DFT results

Formula, Symmetry, Functional, Remark, Result
Ba2 Eu1 O6 Pa1, "P2_1/c, no. 14", r2SCAN shifted to the HSE06 gap, -, refractive index at 589 nm (perpendicular to the ab plane) 1.95; refractive index at 589 nm (along b) 1.96; refractive index at 589 nm (along a) 1.97
Na1 P2 S6 Sm1, "P2_1/c, no. 14", r2SCAN shifted to the HSE06 gap, 4f levels left out, onset of direct absorption at 1 per μm 3.91 eV; calculated onset above band gap 0.12 eV; onset of direct absorption at 10 per μm 4.09 eV; direct absorption at 589 nm 0.00 per μm; efficiency of an ideal solar cell 0.5 μm thick by direct absorption 0.1 %